Calculations on a H_i center in monoclinic RbBSe3 (P2_1/c, No. 14) with DFT-HSE06 yield a transition level ε(+/0) measured from the VBM of 0.81 eV, a transition level ε(+/0) measured down from the CBM of 1.69 eV, a transition level ε(0/-) measured from the VBM of 0.85 eV and a transition level ε(0/-) measured down from the CBM of 1.65 eV. With DFT-HSE06, we obtain for the As_Si–Ni_i complex in diamond cubic Si (remark: As_Si–Ni_i(0) is lower with its parts further apart) a transition level ε(+/0) measured from the VBM of 1.10 eV and a transition level ε(+/0) measured down from the CBM of 0.05 eV. Calculations on Al on Ta's site in AlTaO4 (C2/m) with DFT-HSE06 yield a transition level ε(+/-) measured from the VBM of 1.69 eV, a transition level ε(+/-) measured down from the CBM of 4.05 eV, a transition level ε(-/2-) measured from the VBM of 2.68 eV and a transition level ε(-/2-) measured down from the CBM of 3.06 eV. Calculations on a V_S center in orthorhombic Th2S5 (Pbcn, No. 60) (on the 8d position, fractional coordinates 0.1, 0.4, 0.15) with r2SCAN with HSE06 band edges (remark: further charges may be stable) yield a transition level ε(2+/0) measured from the VBM of 0.30 eV and a transition level ε(2+/0) measured down from the CBM of 2.43 eV. With DD-RSH-CAM, we obtain for a Li_Zn center in wurtz-kesterite Li2ZnSnSe4 a transition level ε(+/-) measured from the VBM of 0.94 eV and a transition level ε(+/-) measured down from the CBM of 2.32 eV. Calculations on Be on B's site in β-B2O3 (Cmc21) with r2SCAN with HSE06 band edges yield a transition level ε(0/-) measured from the VBM of 1.70 eV and a transition level ε(0/-) measured down from the CBM of 8.94 eV. Calculations on a V_O center in monoclinic Zr3O3N2 (Cm, No. 8) (site at 0.9 0 0.55, multiplicity 2, Wyckoff letter a) with r2SCAN with HSE06 band edges (remark: further charges may be stable) yield a transition level ε(2+/+) measured from the VBM of 2.19 eV, a transition level ε(2+/+) measured down from the CBM of 1.69 eV, a transition level ε(+/0) measured from the VBM of 2.90 eV and a transition level ε(+/0) measured down from the CBM of 0.98 eV. With r2SCAN+rVV10 with HSE06 band edges, we obtain for a H_i center in tetragonal MgHgTe2 (I-42d, No. 122) a transition level ε(+/-) measured from the VBM of 1.09 eV and a transition level ε(+/-) measured down from the CBM of 0.54 eV. With DFT-HSE06, we obtain for interstitial Cu in Cu2MgO4 (I41/a) (remark: further charges may be stable) a transition level ε(2+/+) measured from the VBM of 1.40 eV and a transition level ε(2+/+) measured down from the CBM of 0.72 eV. Calculations on an Al_Sn center in stannite Cu2BeSnS4 with r2SCAN with HSE06 band edges yield a transition level ε(0/-) measured from the VBM of 0.08 eV and a transition level ε(0/-) measured down from the CBM of 1.07 eV. Calculations on a V_Ge center in tetragonal Li2CaGeO4 (I-42m, No. 121) with DFT-HSE06 (remark: further charges may be stable) yield a transition level ε(2+/+) measured from the VBM of 1.99 eV, a transition level ε(2+/+) measured down from the CBM of 4.19 eV, a transition level ε(+/0) measured from the VBM of 2.15 eV and a transition level ε(+/0) measured down from the CBM of 4.02 eV. With r2SCAN+rVV10 with HSE06 band edges, we obtain for Re on Mo's site in 3R-MoSe2 (R3m) a transition level ε(+/0) measured from the VBM of 1.24 eV and a transition level ε(+/0) measured down from the CBM of 0.17 eV. Calculations on a Co_Cu center in tetragonal AgCuAl2Te4 (I-42m, No. 121) with DFT-HSE06 yield a transition level ε(+/0) measured from the VBM of 0.56 eV and a transition level ε(+/0) measured down from the CBM of 0.93 eV. With DD-RSH-CAM, we obtain for a C_O center in monoclinic K6Si2O7 (P2_1/c, No. 14) (site at 0 0 0, multiplicity 2, Wyckoff letter a) a transition level ε(-/2-) measured from the VBM of 7.12 eV and a transition level ε(-/2-) measured down from the CBM of 0.82 eV. Calculations on a Ho_Al center in tetragonal Al4C2SeS (I-4, No. 82) with DFT-HSE06 (remark: 4f levels left out) yield a transition level ε(+/0) measured from the VBM of 0.63 eV and a transition level ε(+/0) measured down from the CBM of 1.65 eV. With DFT-HSE06, we obtain for an Ag_Sn center in tetragonal Ag2BeSnS4 (I-4, No. 82) a transition level ε(+/0) measured from the VBM of 0.19 eV, a transition level ε(+/0) measured down from the CBM of 1.88 eV, a transition level ε(0/-) measured from the VBM of 0.63 eV, a transition level ε(0/-) measured down from the CBM of 1.45 eV, a transition level ε(-/2-) measured from the VBM of 1.23 eV and a transition level ε(-/2-) measured down from the CBM of 0.84 eV. Calculations on an Ag_i center in beta-Ga2O3 with DFT-HSE06 yield a transition level ε(3+/2+) measured from the VBM of 0.45 eV, a transition level ε(3+/2+) measured down from the CBM of 3.75 eV, a transition level ε(2+/+) measured from the VBM of 0.94 eV, a transition level ε(2+/+) measured down from the CBM of 3.26 eV, a transition level ε(+/0) measured from the VBM of 4.18 eV and a transition level ε(+/0) measured down from the CBM of 0.03 eV. Calculations on a N_Al center in tetragonal AlN (P4_2/mnm, No. 136) with DFT-HSE06 yield a transition level ε(-/2-) measured from the VBM of 3.11 eV, a transition level ε(-/2-) measured down from the CBM of 2.10 eV, a transition level ε(2-/3-) measured from the VBM of 4.11 eV, a transition level ε(2-/3-) measured down from the CBM of 1.10 eV, a transition level ε(3-/4-) measured from the VBM of 4.26 eV and a transition level ε(3-/4-) measured down from the CBM of 0.95 eV. With DD-RSH-CAM, we obtain for a Cl_S center in tetragonal RbNaS (P4/nmm, No. 129) (remark: further charges may be stable) a transition level ε(+/0) measured from the VBM of 4.69 eV and a transition level ε(+/0) measured down from the CBM of 0.08 eV. Calculations on a Mg_In center in rhombohedral In6WO12 (R-3, No. 148) with DFT-HSE06 (remark: further charges may be stable) yield a transition level ε(2+/+) measured from the VBM of 1.20 eV, a transition level ε(2+/+) measured down from the CBM of 2.56 eV, a transition level ε(+/-) measured from the VBM of 1.39 eV and a transition level ε(+/-) measured down from the CBM of 2.37 eV. With r2SCAN with HSE06 band edges, we obtain for a V_Zn center in wurtzite-kesterite Ag2ZnSiS4 (remark: further charges may be stable) a transition level ε(2+/0) measured from the VBM of 0.24 eV, a transition level ε(2+/0) measured down from the CBM of 2.72 eV, a transition level ε(0/2-) measured from the VBM of 0.77 eV and a transition level ε(0/2-) measured down from the CBM of 2.18 eV. Calculations on a Sb_Si center in melt-quenched amorphous Si40N40O20 (at.%) (avg. over sites) with DFT-r2SCAN (remark: the same calculation in HSE06 failed its lab check in oxides; a learned potential made the glass) yield a transition level ε(+/0) measured from the VBM of 0.63 eV, a transition level ε(0/-) measured from the VBM of 1.10 eV and a transition level ε(+/-) measured from the VBM of 0.87 eV. With r2SCAN+rVV10 with HSE06 band edges, we obtain for a Te_Cd center in rhombohedral Cd4TeSe3 (R3m, No. 160) (site at 0 0 0.49, multiplicity 3, Wyckoff letter a) (remark: further charges may be stable) a transition level ε(+/0) measured from the VBM of 0.11 eV and a transition level ε(+/0) measured down from the CBM of 0.80 eV. Calculations on a Bi_i center in monoclinic Bi2(SeO3)3 (P2_1/c, No. 14) with DFT-HSE06 (remark: further charges may be stable) yield a transition level ε(3+/+) measured from the VBM of 2.61 eV, a transition level ε(3+/+) measured down from the CBM of 2.17 eV, a transition level ε(+/-) measured from the VBM of 2.92 eV, a transition level ε(+/-) measured down from the CBM of 1.86 eV, a transition level ε(-/2-) measured from the VBM of 3.82 eV and a transition level ε(-/2-) measured down from the CBM of 0.95 eV.